Computed values

Crystal; Space group; Method; Remark; Result
CaSn2Se2S; No. 38; HISS; -; unit cell volume (24 atoms) 624.1 Å³
NbCoGe; Pnma; DFT (r2SCAN); -; "conventional cell volume 167.9 Å³; number of formula units Z 4; volume per atom 13.99 Å³"
Cs3Rb3MnCl8; R-3m; r2SCAN+U+rVV10; -; "volume of the unit cell (hexagonal axes, Z = 3) 1714 Å³; volume per atom 38.09 Å³"
NaCoMnF6; P42nm; PBE+U; -; unit-cell volume (Z = 2) 229.3 Å³
La3Nb2Ge2; Cmmm; DFT (r2SCAN); -; "cell volume 3672 Å³; number of formula units Z 20; volume per atom 26.23 Å³"
B2O2S; No. 11; r2SCAN+rVV10; -; unit cell volume (Z = 6) 487.5 Å³
intermetallic WRh; No. 51; HISS; -; cell volume V (Z = 2) 57.23 Å³
PdPtAuZn; I4/mmm; PET-OMat-S (machine-learned potential); -; unit-cell volume (Z = 4) 249.2 Å³
L10 PtFe; No. 123; DFT (PBEsol); not the ground state; "volume of the unit cell 26.65 Å³; number of atoms in the cell 2"
HfTaB4 (hafnium tantalum boride); No. 160; DFT (r2SCAN); -; cell volume V (hexagonal axes, Z = 9) 523.8 Å³
rock-salt InAs; No. 225; PET-MAD-S 1.6 (machine-learned potential); -; unit cell volume (Z = 4) 183.8 Å³
NiMoO4 (nickel molybdenum oxide); No. 63; r2SCAN+U+rVV10; -; "conventional cell volume 298.1 Å³; number of atoms in the cell 24"